Simulation summary

- MoO3 (Pc): r2SCAN+rVV10 and r2SCAN αe 2.48, electron polaron stabilization energy 178 meV, electron polaron effective mass 2.2 m₀, Fröhlich α (holes) 3.80, hole polaron binding energy 278 meV, mean energy of the longitudinal polar phonons 73 meV
- Sn2ZnF6 (P21/c): r²SCAN αe 6.50, Fröhlich α (holes) 8.61, mean energy of the longitudinal polar phonons 33 meV